Q: What does r²SCAN+U give for PmMnO$_{3}$ (Pnma, orthorhombic)?
A: The site moments without 4f moments (Mn) is 3.36 μB.

Task: estimate the r²SCAN+rVV10 result for Cs$_{3}$Er$_{2}$PuS$_{6}$ (C2/m, monoclinic).
Answer: site moments without 4f moments (Pu) 4.73 μB

Q: What does r²SCAN+rVV10 give for Cs2Pr2PaS6 (C2/m)?
A: The site moments without 4f moments (Pa) is 0.89 μB.